Calculated properties

Task: estimate the r2SCAN result for GaAl2As3 [P3m1, trigonal].
Answer: conventional cell volume (6 atoms) 137.1 Å³